DFT results

- BaMnFeAs2 (I-4m2): WC electronic DOS in a window of about ±0.2 eV centered on the Fermi energy 1.046 states/eV per atom, electron spin polarization in an energy window around E_F -31.92 %, highest spin magnetic moment among all atomic sites 3.524 μ_B
- Sc3S2 (R-3m), -1.2% uniaxial strain along [0001]: LAK electronic DOS in a window of about ±0.2 eV centered on the Fermi energy 0.774 states/eV per atom
- YHfGe (P4/nmm), same cell size and shape as YTiGe: optB88-vdW electronic DOS in a window of about ±0.2 eV centered on the Fermi energy 0.803 states/eV per atom
- Hf4Cr (I4/m), at 6 GPa: OFR2 electronic DOS in a window of about ±0.2 eV centered on the Fermi energy 1.214 states/eV per atom
- Sc4Bi3Se (Cmmm), at 3 GPa: DFT (PBEsol) electronic DOS in a window of about ±0.2 eV centered on the Fermi energy 0.385 states/eV per atom
- AuInSn (F-43m), (1 1 0) face, film 11.7 angstroms in thickness: hybrid DFT (HSE06) electronic DOS in a window of about ±0.2 eV centered on the Fermi energy 0.389 states/eV per atom
- Ca2MgCo2 (Immm): DFT (PBEsol) electronic DOS in a window of about ±0.2 eV centered on the Fermi energy 0.750 states/eV per atom, electron spin polarization in an energy window around E_F -32.32 %, isotropic shear modulus μ (Hill approximation) 22.20 GPa, aggregate Young's modulus Y (VRH) 58.81 GPa, highest spin magnetic moment among all atomic sites 0.939 μ_B, ν_H 0.324
- Zr4TiN5 (C2/m), same cell size and shape as Zr4TiO5: mBEEF electronic DOS in a window of about ±0.2 eV centered on the Fermi energy 0.376 states/eV per atom
- α-Ta: DFT (r2SCAN) electronic DOS in a window of about ±0.2 eV centered on the Fermi energy 1.274 states/eV per atom, Fermi velocity averaged over the Fermi surface 6.148 10⁵ m/s, direction-averaged Drude plasma frequency 8.863 eV, direction-averaged ρλ 4.341 10⁻¹⁶ Ω m² [expt.: plasma energy 6.2 eV]
- HfTi3CN3 (Pm-3m), on the lattice of HfZr3CN3: DFT (PBEsol) electronic DOS in a window of about ±0.2 eV centered on the Fermi energy 0.439 states/eV per atom
- CuPbS3 (P21/m): rev-vdW-DF2 (remark: doubtful: the cell's symmetry or starting geometry may have kept it from a lower structure) electronic DOS in a window of about ±0.2 eV centered on the Fermi energy 0.546 states/eV per atom
- B2 CoAl, sheared by +1.2% between the [110] and [001] axes: vdW-DF-cx electronic DOS in a window of about ±0.2 eV centered on the Fermi energy 0.495 states/eV per atom, Fermi velocity averaged over the Fermi surface 3.064 10⁵ m/s, strain energy per atom 0.767 meV/atom, shear stress σ_s 1.805 GPa
- La2AlCd (P4/mmm), same cell size and shape as La2InCd: hybrid DFT (HSE06) electronic DOS in a window of about ±0.2 eV centered on the Fermi energy 0.518 states/eV per atom, Fermi velocity averaged over the Fermi surface 3.694 10⁵ m/s
- C49 ZrSi2: vdW-DF-cx electronic DOS in a window of about ±0.2 eV centered on the Fermi energy 0.253 states/eV per atom
- IrPt4Al5 (P4/mmm), same cell size and shape as IrCo4Al5: r2SCAN+rVV10 electronic DOS in a window of about ±0.2 eV centered on the Fermi energy 0.281 states/eV per atom
- YTi2InC (P4/mmm): rev-vdW-DF2 electronic DOS in a window of about ±0.2 eV centered on the Fermi energy 0.862 states/eV per atom